Compound  Space group  Method  Result
BSe  Fmm2  rVV10  cell volume (Z = 8) 269.0 Å³
MoNi3Ge2Si2  Amm2  r2SCAN meta-GGA  cell volume 207.5 Å³; number of atoms in the cell 16
Ga₂AlSbAs₂  P3m1  PET-MAD-S 1.6 (machine-learned potential)  cell volume (Z = 1) 149.0 Å³
rutile (TiO₂)  -  DFT-LDA  cell volume 60.56 Å³; number of atoms in the cell 6
ordered ZrSe₀.₅Te₁.₅  P3m1  rev-vdW-DF2  cell volume (6 atoms) 175.4 Å³; volume per atom 29.23 Å³
VMnB₆  Cm  HSEsol  cell volume (16 atoms) 118.6 Å³; volume per atom 7.414 Å³
Cu₂GeSTe₂  Imm2  DFT (PBEsol)  cell volume (12 atoms) 278.4 Å³
TiGeO₄  C2/m  SevenNet-0 (machine-learned potential)  cell volume 270.6 Å³; number of atoms in the cell 24
Mo₂P₃F₃  Cmmm  DFT (PBE)  cell volume 330.5 Å³; number of formula units Z 2
BeNaP  P6₃/mmc  r2SCAN meta-GGA  cell volume 102.3 Å³; number of formula units Z 2; volume per atom 17.06 Å³
Ti₂Pb₂O₅  P4/mmm  LAK  cell volume (Z = 1) 128.9 Å³
Y₂PTe  C2/m  DFT (PBEsol)  cell volume 199.3 Å³; number of atoms in the cell 8